Calculated properties

r2SCAN run on Na2MnV2Se6 (C2/m) finished: energy above hull (E_hull) = 0.0 meV atom⁻¹, atomization energy per atom = 3.75 eV/atom, density of states at the Fermi energy = 0.13 per eV per atom, bare Sommerfeld coefficient = 3.3 mJ/(mol K²), density = 4.59 g cm⁻³
PBEsol+DMFT run on SrRh4P3 (P4/mmm) finished: Sommerfeld coefficient γ = 6.336 mJ/(mol K²)
PBEsol+DMFT run on WMo3S4Se2Te2 (P3m1), ordered P3m1 structure with 8% unlike-atom pairs finished: Sommerfeld coefficient γ = 1.12 mJ/(mol K²)
r2SCAN run on Sc2HfIr3Ge3 (Amm2) finished: energy above hull (E_hull) = 0.0 meV atom⁻¹, atomization energy per atom = 6.26 eV/atom, density of states at the Fermi energy = 0.37 per eV per atom, bare Sommerfeld coefficient = 7.74 mJ/(mol K²), density = 11.97 g cm⁻³, formation energy with SOC = -0.981 eV/atom
r2SCAN+rVV10 run on Mn2Ga2S5 (P-3m1) finished: lattice vibrational entropy at 50 K = 27.0 J/(mol K), lattice vibrational entropy at 100 K = 84.6 J/(mol K), lattice vibrational entropy at 200 K = 190.8 J/(mol K), lattice vibrational entropy at 298 K = 268.2 J/(mol K), lattice vibrational entropy at 600 K = 416.7 J/(mol K), lattice vibrational entropy at 1000 K = 529.2 J/(mol K)
PBEsol+DMFT run on Co2PtPd (P4/nmm) finished: Sommerfeld coefficient γ = 89.16 mJ/(mol K²)
r2SCAN run on Ni2Pd3Cu (P4/mmm) finished: energy above hull (E_hull) = 43 meV atom⁻¹, atomization energy per atom = 4.26 eV/atom, density of states at the Fermi energy = 1.15 per eV per atom, bare Sommerfeld coefficient = 16.20 mJ/(mol K²), density = 10.61 g cm⁻³
r2SCAN run on GaCr4S8 (F-43m) finished: energy above hull (E_hull) = 13 meV atom⁻¹, atomization energy per atom = 4.06 eV/atom, density of states at the Fermi energy = 0.72 per eV per atom, bare Sommerfeld coefficient = 22.0 mJ/(mol K²), density = 3.68 g cm⁻³
PBEsol+DMFT run on BaSrTiNbO6 (F-43m), same cell size and shape as BaSrZrNbO6 finished: Sommerfeld coefficient γ = 11.01 mJ/(mol K²)
PBEsol run on GeTiO4 (P2/c) finished: minimum optical phonon frequency ω_min at the Γ point (imaginary modes negative) = 164.4 cm⁻¹, average linear CTE at room temperature = 5.809 10⁻⁶/K, mean Gruneisen parameter ⟨γ⟩ (300 K) = 1.317, Cp at room temperature = 109.02 J/(mol K), absolute entropy at 298.15 K = 88.56 J/(mol K)
PBEsol+DMFT run on CaLaNi4Ge4 (P4/mmm) finished: Sommerfeld coefficient γ = 18.59 mJ/(mol K²)
r2SCAN run on YScZnGa (F-43m) finished: energy above hull (E_hull) = 55 meV atom⁻¹, atomization energy per atom = 3.65 eV/atom, density of states at the Fermi energy = 0.64 per eV per atom, bare Sommerfeld coefficient = 6.00 mJ/(mol K²), density = 5.43 g cm⁻³